DFT results

When cubic europium titanate (at the r2SCAN geometry) is calculated with HSE, the calculated direct band gap is 0.62 eV.

We ran HSE on Cs3Tl2I3Br2 in I4/mmm and found that its calculated direct band gap is 4.00 eV, its calculated band gap with SOC is 3.52 eV and its calculated lowest direct bandgap including spin-orbit interaction is 3.84 eV.

We ran HSE on BaGa2O4 in P63 and found that its calculated direct band gap is 4.84 eV and its calculated band gap with SOC is 4.83 eV.

We ran HSE on monoclinic Na2HgThS4 in P2/m and found that its calculated direct band gap is 2.16 eV, its calculated band gap with SOC is 1.96 eV and its calculated lowest direct bandgap including spin-orbit interaction is 2.14 eV.

We ran HSE on monoclinic Cs2ThBr4F2 in C2/m and found that its calculated direct band gap is 5.49 eV, its calculated band gap with SOC is 5.28 eV and its calculated lowest direct bandgap including spin-orbit interaction is 5.42 eV.

We ran HSE on trigonal Pb3Mg3(TeO6)(PO4)2 in P321 and found that its calculated direct band gap is 4.96 eV, its calculated band gap with SOC is 4.48 eV and its calculated lowest direct bandgap including spin-orbit interaction is 4.71 eV. Experiment gives Pb3Mg3(TeO6)(PO4)2 (P321) a band gap of 4.96 eV (trigonal).

We ran HSE on tetragonal LiCdPSe4 in I-4 and found that its calculated direct band gap is 3.09 eV and its calculated band gap with SOC is 2.76 eV.

When K2ZrNb6Cl18 in R-3 is calculated with r²SCAN, the calculated direct band gap is 0.07 eV.

We ran r2SCAN+rVV10 on monoclinic NaCl5 in Cm and found that its calculated direct band gap is 2.21 eV.

We ran r²SCAN on trigonal PbBAsO5 in P3_1 and found that its calculated direct band gap is 4.55 eV and its calculated band gap with SOC is 3.98 eV.

We ran r2SCAN+rVV10 on rhombohedral ordered Cd0.8Zn0.2S in R3m and found that its calculated direct band gap is 1.59 eV.

When rhombohedral Ca3NiTiO6 in R-3c is calculated with HSE, the calculated direct band gap is 4.60 eV.

When C13H8BrClFNO in P-1 is calculated with r2SCAN+rVV10, the calculated direct band gap is 2.36 eV.

We ran HSE on monoclinic Fe2As2O7·2H2O in P2_1/c and found that its calculated direct band gap is 2.50 eV.

When rhombohedral Mg3SnCl8 in R-3m is calculated with HSE, the calculated direct band gap is 4.47 eV, the calculated band gap with SOC is 3.92 eV and the calculated lowest direct bandgap including spin-orbit interaction is 4.41 eV.

When Rb2Be3Se4 in Ibam is calculated with HSE, the calculated direct band gap is 3.90 eV, the calculated band gap with SOC is 3.75 eV and the calculated lowest direct bandgap including spin-orbit interaction is 3.81 eV.

We ran HSE on trigonal CuAl2SiBS7 in P3_1 and found that its calculated direct band gap is 2.65 eV.

We ran GW (G0W0 from r2SCAN) on orthorhombic cadmium stannate in Pbam and found that its calculated direct band gap is 2.20 eV, its quasiparticle weight at the valence band maximum is 0.76, its QP weight at the CBM is 0.83 and its calculated lowest direct bandgap including spin-orbit interaction is 2.20 eV.

When orthorhombic BaRh2Ge4S6 in Pbca is calculated with r²SCAN, the calculated direct band gap is 1.59 eV.

We ran HSE on monoclinic RbZnInBr4 in P2_1/m and found that its calculated direct band gap is 4.24 eV and its calculated band gap with SOC is 3.94 eV.

We ran r²SCAN on Y2Pt2O7 in Fd-3m and found that its calculated direct band gap is 2.23 eV and its calculated band gap with SOC is 1.76 eV.

We ran HSE on orthorhombic Cd2ZnBeSe4 in Pmn2_1 and found that its calculated direct band gap is 2.19 eV and its calculated band gap with SOC is 2.11 eV.

We ran r²SCAN on tetragonal BaZnH4 in I4_1/amd and found that its calculated direct band gap is 2.84 eV.

When K2NiO2 in I4/mmm is calculated with HSE, the calculated direct band gap is 4.10 eV.

We ran r2SCAN+rVV10 on monoclinic CuS2Cl in P2_1/c and found that its calculated direct band gap is 1.15 eV.

We ran HSE on Li3SeF in Pm-3m and found that its calculated direct band gap is 5.12 eV and its calculated band gap with SOC is 5.01 eV.

When hexagonal GST in P-3m1 is calculated with HSE, the calculated direct band gap is 0.57 eV, the calculated band gap with SOC is 0.22 eV and the calculated lowest direct bandgap including spin-orbit interaction is 0.22 eV. In experiments on it, the optical gap is 0.5 eV (hexagonal).

When double perovskite cesium sodium yttrium fluoride is calculated with HSE, the calculated direct band gap is 9.30 eV.

When monoclinic ZnH2Se2O8 in P2_1/c is calculated with HSE, the calculated direct band gap is 5.17 eV and the calculated band gap with SOC is 5.17 eV.

When orthorhombic FeZr(PO4)3 in Pna2_1 is calculated with HSE, the calculated direct band gap is 0.81 eV.

When monoclinic Rb2(NH3)2C2 in C2/m is calculated with HSE, the calculated direct band gap is 5.21 eV and the calculated band gap with SOC is 5.21 eV.

When trigonal CeHgBr6 in P-31m is calculated with HSE, the calculated direct band gap is 2.36 eV, the calculated band gap with SOC is 2.10 eV and the calculated lowest direct bandgap including spin-orbit interaction is 2.11 eV.